Computed values

Calculations on BaTe3O7 (P2_1/c) with r2SCAN yield a vibrational Helmholtz free energy at 50 K of 58 meV atom⁻¹, a vibrational Helmholtz free energy at 100 K of 54 meV atom⁻¹, a vibrational Helmholtz free energy at 200 K of 40 meV atom⁻¹, a vibrational Helmholtz free energy at 298 K of 18 meV atom⁻¹, a vibrational Helmholtz free energy at 600 K of -88 meV atom⁻¹ and a vibrational Helmholtz free energy at 1000 K of -284 meV atom⁻¹.
Calculations on BaAuF6 (P-1) with r2SCAN yield a vibrational Helmholtz free energy at 50 K of 45 meV atom⁻¹, a vibrational Helmholtz free energy at 100 K of 41 meV atom⁻¹, a vibrational Helmholtz free energy at 200 K of 25 meV atom⁻¹, a vibrational Helmholtz free energy at 298 K of 0.0 meV atom⁻¹, a vibrational Helmholtz free energy at 600 K of -118 meV atom⁻¹ and a vibrational Helmholtz free energy at 1000 K of -333 meV atom⁻¹.
With r2SCAN, we obtain for YMnGe (Pnma) a vibrational Helmholtz free energy at 50 K of 28 meV atom⁻¹, a vibrational Helmholtz free energy at 100 K of 25 meV atom⁻¹, a vibrational Helmholtz free energy at 200 K of 5 meV atom⁻¹, a vibrational Helmholtz free energy at 298 K of -25 meV atom⁻¹, a vibrational Helmholtz free energy at 600 K of -162 meV atom⁻¹ and a vibrational Helmholtz free energy at 1000 K of -403 meV atom⁻¹.
With r2SCAN, we obtain for Zr5Ga2C3 (R-3m) a vibrational Helmholtz free energy at 50 K of 53 meV atom⁻¹, a vibrational Helmholtz free energy at 100 K of 50 meV atom⁻¹, a vibrational Helmholtz free energy at 200 K of 37 meV atom⁻¹, a vibrational Helmholtz free energy at 298 K of 16 meV atom⁻¹, a vibrational Helmholtz free energy at 600 K of -89 meV atom⁻¹ and a vibrational Helmholtz free energy at 1000 K of -285 meV atom⁻¹.
With r2SCAN+rVV10, we obtain for BaS2 (C2/c) a vibrational Helmholtz free energy at 50 K of 30 meV atom⁻¹, a vibrational Helmholtz free energy at 100 K of 25 meV atom⁻¹, a vibrational Helmholtz free energy at 200 K of 3 meV atom⁻¹, a vibrational Helmholtz free energy at 298 K of -30 meV atom⁻¹, a vibrational Helmholtz free energy at 600 K of -173 meV atom⁻¹ and a vibrational Helmholtz free energy at 1000 K of -422 meV atom⁻¹.
Calculations on CH2HgN5 (P21/c) with r2SCAN+rVV10 yield a vibrational Helmholtz free energy at 50 K of 164 meV atom⁻¹, a vibrational Helmholtz free energy at 100 K of 162 meV atom⁻¹, a vibrational Helmholtz free energy at 200 K of 152 meV atom⁻¹, a vibrational Helmholtz free energy at 298 K of 138 meV atom⁻¹, a vibrational Helmholtz free energy at 600 K of 71 meV atom⁻¹ and a vibrational Helmholtz free energy at 1000 K of -61 meV atom⁻¹.
Calculations on Ag2MgMnO4 (P2/m) with r2SCAN+U yield a vibrational Helmholtz free energy at 50 K of 65 meV atom⁻¹, a vibrational Helmholtz free energy at 100 K of 63 meV atom⁻¹, a vibrational Helmholtz free energy at 200 K of 53 meV atom⁻¹, a vibrational Helmholtz free energy at 298 K of 36 meV atom⁻¹, a vibrational Helmholtz free energy at 600 K of -52 meV atom⁻¹ and a vibrational Helmholtz free energy at 1000 K of -225 meV atom⁻¹.
Calculations on inverse weberite MnVF5·2H2O with r2SCAN+U yield a vibrational Helmholtz free energy at 50 K of 134 meV atom⁻¹, a vibrational Helmholtz free energy at 100 K of 132 meV atom⁻¹, a vibrational Helmholtz free energy at 200 K of 123 meV atom⁻¹, a vibrational Helmholtz free energy at 298 K of 107 meV atom⁻¹, a vibrational Helmholtz free energy at 600 K of 24 meV atom⁻¹ and a vibrational Helmholtz free energy at 1000 K of -133 meV atom⁻¹.
With r2SCAN, we obtain for La3O4Br (Cmcm) a vibrational Helmholtz free energy at 50 K of 43 meV atom⁻¹, a vibrational Helmholtz free energy at 100 K of 40 meV atom⁻¹, a vibrational Helmholtz free energy at 200 K of 23 meV atom⁻¹, a vibrational Helmholtz free energy at 298 K of -3 meV atom⁻¹, a vibrational Helmholtz free energy at 600 K of -122 meV atom⁻¹ and a vibrational Helmholtz free energy at 1000 K of -339 meV atom⁻¹.
Calculations on Cu2HgGeTeSe3 (Cm) with r2SCAN+rVV10 yield a vibrational Helmholtz free energy at 50 K of 23 meV atom⁻¹, a vibrational Helmholtz free energy at 100 K of 17 meV atom⁻¹, a vibrational Helmholtz free energy at 200 K of -9 meV atom⁻¹, a vibrational Helmholtz free energy at 298 K of -47 meV atom⁻¹, a vibrational Helmholtz free energy at 600 K of -205 meV atom⁻¹ and a vibrational Helmholtz free energy at 1000 K of -474 meV atom⁻¹.
With r2SCAN+rVV10, we obtain for MgSO3·6H2O (R3) a vibrational Helmholtz free energy at 50 K of 200 meV atom⁻¹, a vibrational Helmholtz free energy at 100 K of 199 meV atom⁻¹, a vibrational Helmholtz free energy at 200 K of 193 meV atom⁻¹, a vibrational Helmholtz free energy at 298 K of 182 meV atom⁻¹, a vibrational Helmholtz free energy at 600 K of 126 meV atom⁻¹ and a vibrational Helmholtz free energy at 1000 K of 12 meV atom⁻¹.
With r2SCAN, we obtain for Y3Co2Ge3 (Cmcm) a vibrational Helmholtz free energy at 50 K of 29 meV atom⁻¹, a vibrational Helmholtz free energy at 100 K of 26 meV atom⁻¹, a vibrational Helmholtz free energy at 200 K of 7 meV atom⁻¹, a vibrational Helmholtz free energy at 298 K of -23 meV atom⁻¹, a vibrational Helmholtz free energy at 600 K of -158 meV atom⁻¹ and a vibrational Helmholtz free energy at 1000 K of -397 meV atom⁻¹.
Calculations on BaBi2Al4O12 (I4/m) with r2SCAN yield a vibrational Helmholtz free energy at 50 K of 75 meV atom⁻¹, a vibrational Helmholtz free energy at 100 K of 74 meV atom⁻¹, a vibrational Helmholtz free energy at 200 K of 67 meV atom⁻¹, a vibrational Helmholtz free energy at 298 K of 53 meV atom⁻¹, a vibrational Helmholtz free energy at 600 K of -23 meV atom⁻¹ and a vibrational Helmholtz free energy at 1000 K of -178 meV atom⁻¹.
Calculations on CsSb2F7 (C2/c) with r2SCAN yield a vibrational Helmholtz free energy at 50 K of 40 meV atom⁻¹, a vibrational Helmholtz free energy at 100 K of 35 meV atom⁻¹, a vibrational Helmholtz free energy at 200 K of 15 meV atom⁻¹, a vibrational Helmholtz free energy at 298 K of -15 meV atom⁻¹, a vibrational Helmholtz free energy at 600 K of -147 meV atom⁻¹ and a vibrational Helmholtz free energy at 1000 K of -380 meV atom⁻¹.
Calculations on FePO4-II with r2SCAN+U yield a vibrational Helmholtz free energy at 50 K of 92 meV atom⁻¹, a vibrational Helmholtz free energy at 100 K of 91 meV atom⁻¹, a vibrational Helmholtz free energy at 200 K of 85 meV atom⁻¹, a vibrational Helmholtz free energy at 298 K of 73 meV atom⁻¹, a vibrational Helmholtz free energy at 600 K of 4 meV atom⁻¹ and a vibrational Helmholtz free energy at 1000 K of -138 meV atom⁻¹.
With r2SCAN, we obtain for Tb4N2Se3 (C2/m) a vibrational Helmholtz free energy at 50 K of 38 meV atom⁻¹, a vibrational Helmholtz free energy at 100 K of 34 meV atom⁻¹, a vibrational Helmholtz free energy at 200 K of 14 meV atom⁻¹, a vibrational Helmholtz free energy at 298 K of -15 meV atom⁻¹, a vibrational Helmholtz free energy at 600 K of -146 meV atom⁻¹ and a vibrational Helmholtz free energy at 1000 K of -378 meV atom⁻¹.